Al3 Pt2 Sr4 (C2/m, monoclinic) by DFT-r2SCAN -> shear modulus μ 20.8 GPa, Young modulus 52.8 GPa, Poisson ratio 0.27, mass density 5.44 g cm⁻³, bulk modulus (K) 36.6 GPa, universal anisotropy 0.90
CuAu-ordered GaAlAs2 (P-4m2), interstitial As by DFT-HSE06 -> PL FWHM (300 K, electron capture, initial charge 0) 0.27 eV